Task: estimate the r²SCAN+rVV10 result for a film of fcc Pt(110) on trigonal CaI2(0001) (remark: this method failed a lab check: work of separation).
Answer: interface separation energy 0.612 J m-2

Task: estimate the r2SCAN result for Rh2Co (C2/m) (+1.5% uniaxial strain along [010]).
Answer: calculated energy gap 0.00 eV

Task: estimate the r2SCAN result for L12 MnPt3.
Answer: mean Mn Bader volume 9.5 Å3 and mean Pt Bader volume 16.7 Å3

Q: What does r²SCAN+rVV10 give for I4/mcm W5Si3(101) on P63/m Nb3Se4(10-10)?
A: The interface separation energy is 2.27 J m-2, the minimum atom–atom distance between film and substrate is 2.45 Å and the work function of W5Si3 minus that of Nb3Se4 is 1.04 eV.

Q: What does PBEsol give for Hf2CoN (Cmcm)?
A: The wavenumber of the lowest-lying optical phonon at the Brillouin zone centre (negative if imaginary) is 52.41 cm^-1.

Q: What does r2SCAN give for Cu12Zn3Ga (P4/mmm)?
A: The DOS at EF is 0.26 per eV per atom.

Task: estimate the r2SCAN result for Li2IrGa (F-43m).
Answer: DOS at EF 0.27 per eV per atom

Task: estimate the r2SCAN result for ScTi2W (P4/mmm).
Answer: DOS at EF 0.89 per eV per atom

Task: estimate the r²SCAN+rVV10 with dielectric-dependent hybrid r²SCAN band edges result for the tetragonal ZnSnAs2(110)/cubic InP(110) heterojunction (remark: not checked against measurements).
Answer: valence band lineup (ZnSnAs2 measured from InP) 0.55 eV and conduction band lineup (ZnSnAs2 measured from InP) -0.36 eV

Q: What does r²SCAN+U give for Mn2Nb3VO12 (Pc)?
A: The first-neighbor distance r(V–O) is 1.68 Å, the first-neighbor distance r(Nb–O) is 1.80 Å and the first-neighbor distance r(Mn–O) is 2.10 Å.

Task: estimate the HSE06 result for an O-on-N antisite in silicon-nitrogen-oxygen glass (36.4 at.% Si, 18.2 at.% N and 45.5 at.% O) (site-to-site average) (remark: this method failed its lab check in oxides; a learned potential made the glass; HSE06 spreads holes too much in silica).
Answer: (+1/0) charge transition level above the VBM 3.04 eV, donor ionization energy (+1/0) 2.42 eV, acceptor ionization energy (0/-1) 3.73 eV and (0/-1) charge transition level below the CBM 1.73 eV

Task: estimate the r2SCAN result for HfRh2Sn2 (Pmmn).
Answer: bulk modulus K 142 GPa

Q: What does r²SCAN+rVV10 give for a film of rhombohedral IrF3(10-14) on trigonal GeO2(10-11)?
A: The minimum atom–atom distance between film and substrate is 1.88 Å.

Task: estimate the r2SCAN result for CdPbSeTe (P4/nmm) (at 1 GPa) (remark: doubtful).
Answer: reflectance at 589 nm 48.67 %, 589 nm refractive index 4.527 and extinction coefficient κ (λ = 589 nm) 2.175

Task: estimate the PBEsol result for the (311) facet of ScRh3 (Pm-3m) (film thickness 3.5 Å).
Answer: surface energy σ 2.52 J m-2

Q: What does r²SCAN+rVV10 give for Rb2CdGeCl6 (Fm-3m)?
A: The conduction-band density-of-states effective mass is 0.79 mₑ, the effective density of states at the conduction band edge at 300 K is 1.8e+19 cm⁻³, the energy separation to the next conduction band is 2.59 eV, the hole effective mass mp* is 0.61 mₑ, the DOS effective mass m*_DOS (holes) is 2.0 mₑ and the hole effective density of states (Nv) at 300 K is 7.2e+19 cm⁻³.